formula, space group, method, result
rock-salt PbSe, -, PBE, volume of the unit cell (Z = 4) 239.3 Å³
CsCu2IBr2, Cmcm, r²SCAN+rVV10, volume of the unit cell (24 atoms) 716.6 Å³
K2OsTaO6, P4/mmm, r2SCAN, unit cell volume 122.3 Å³; number of atoms in the cell 10
HfSnSi2O8, I-4m2, MACE-MPA-0 (machine-learned potential), unit-cell volume 263.7 Å³; number of formula units Z 2